{"compound": "Sc₄MgHf₂", "space_group": "R-3m", "method": "DFT-r2SCAN", "log moment slope with log volume": 0.32, "hydrostatic bulk modulus [GPa]": 65.2}
{"compound": "Cr₄AsP₃", "space_group": "Pmm2", "method": "DFT-r2SCAN", "log moment slope with log volume": 0.86, "hydrostatic bulk modulus [GPa]": 105}
{"compound": "LaFe₆Sn₆", "space_group": "P6/mmm", "method": "DFT-r2SCAN", "log moment slope with log volume": 0.68, "hydrostatic bulk modulus [GPa]": 93.4}
{"compound": "Fe₂Rh₆B", "space_group": "Fm-3m", "method": "DFT-r2SCAN", "log moment slope with log volume": 0.54, "hydrostatic bulk modulus [GPa]": 238}
{"compound": "Mg₃Ni₂Pd", "space_group": "P4/mmm", "method": "DFT-r2SCAN", "log moment slope with log volume": 2.20, "hydrostatic bulk modulus [GPa]": 98.2}
{"compound": "HfVSn", "space_group": "P4/nmm", "method": "DFT-r2SCAN", "log moment slope with log volume": 2.76, "hydrostatic bulk modulus [GPa]": 115}
{"compound": "Ti₂FePt", "space_group": "P4/mmm", "method": "DFT-r2SCAN", "log moment slope with log volume": 1.97, "hydrostatic bulk modulus [GPa]": 165}
{"compound": "V6Cr5Rh", "space_group": "Immm", "method": "DFT-r2SCAN", "log moment slope with log volume": 4.64}